We ran r²SCAN+U on Mn6VO12 in R-3, #148 and found that its manganese 3d density of states at the Fermi energy per eV per manganese atom is 0.31, its vanadium 3d density of states at the Fermi energy per eV per vanadium atom is 0.21 and its oxygen 2p density of states at the Fermi energy per eV per oxygen atom is 0.29. We ran r²SCAN+rVV10 on CaZrSb in I4/mmm, #139 and found that its absolute value of eQV_zz/h at the zirconium nucleus is 14.7 MHz, its highest zero-field quadrupole resonance frequency of the Zr nuclei is 4.04 MHz, its principal component of the electric field gradient at the antimony site is 1.36 ×10²¹ V/m², its η_Q(Sb) is 0.00, its absolute value of eQV_zz/h at the antimony nucleus is 17.8 MHz and its highest zero-field quadrupole resonance frequency of the Sb nuclei is 5.35 MHz. We ran r²SCAN+rVV10 on C10H10Br6CuN2 in P-1 and found that its magnetization is 0.027 T. We ran r2SCAN on NiAuSb2 in P-3m1 and found that its resistivity–mean free path product along the worst axis is 16.3 ×10⁻¹⁶ Ω m². When Rb3V2Br9 in P6_3/mmc, #194 is calculated with r²SCAN+U+rVV10, the hole eff. mass (ab plane) is 4.1 m₀ and the hole effective mass along c is 3.1 m₀. We ran r2SCAN on B-type AlP3O9(100) surface in P2_1/c, #14 (terminated by 2 O, with Al beneath) and found that its offset of occupied surface levels above the VB edge is 0.91 eV, its offset of the empty surface band minimum below the bulk CBM is 0.97 eV and its direction-averaged surface stress (tensile positive) is 1.6 N/m. We ran r2SCAN on Ra2CeAmO6 in Fm-3m and found that its formation energy relative to the convex hull is 16 meV atom⁻¹, its energy of cohesion is 5.80 eV/atom, its volumetric mass density is 8.76 g/cm³ and its formation energy per atom including spin-orbit coupling is -3.224 eV/atom. We ran r²SCAN+rVV10 on La6TeSe2S3 in C2/m, #12 and found that its imaginary part of the interband dielectric function at 0.5 eV is 87, its imaginary part of the interband dielectric function at 0.75 eV is 48, its imaginary part of the interband dielectric function at 1 eV is 22, its imaginary part of the interband dielectric function at 1.25 eV is 8.3, its imaginary part of the interband dielectric function at 1.5 eV is 4.7 and its imaginary part of the interband dielectric function at 2 eV is 2.3. When Zr2Ge2PS in P4/nmm, #129 is calculated with r2SCAN, the net spin moment is 0.00 μB/atom. We ran r2SCAN on Ca3WN3 in Cmcm and found that its nearest-neighbour bond length d(W–N) is 1.88 Å and its nearest-neighbour bond length d(Ca–N) is 2.44 Å. We ran HSE06 on BaSrPd2Rh4In8 in P2/m, #10 and found that its volume per atom is 22.4 Å³/atom. We ran r2SCAN on CaAu4As2 in R-3m, #166 and found that its volume per atom is 20.0 Å³/atom.